DFT results

According to VASP (PBE, one k-point), the S–Ga pair in 1.9-µm-thick silicon with a doping concentration of 2×10¹⁴ cm⁻³ has an energy of the first level with respect to the valence band maximum (VBM) of 0.685 eV and a last level's depth below the conduction band minimum of 0.469 eV.
According to PBE plus HSE06's difference at one k-point, with HSE06 band edges, Te–Ga in 1.9 µm of silicon, doped to 2e14 cm⁻³ has an energy of the first level with respect to the valence band maximum (VBM) of 1.00 eV and a last level's depth below the conduction band minimum of 0.154 eV.